hexagonal PtSSe (P$\bar{6}$m2) | LDA | unit-cell volume: 109.1 Å³ | number of atoms in the cell: 6
rhombohedral Al$_{4}$NiYGe$_{2}$ (R$\bar{3}$m) | r²SCAN+rVV10 | unit-cell volume (hexagonal axes, 24 atoms): 439.6 Å³
tetragonal RuNiSi$_{4}$ (P4/mmm) | PBE | unit-cell volume: 85.53 Å³ | number of atoms in the cell: 6 | volume per atom: 14.26 Å³
rhombohedral YRbSe$_{2}$ (R3m) | r2SCAN | unit-cell volume (hexagonal axes, 12 atoms): 370.6 Å³ | volume per atom: 30.89 Å³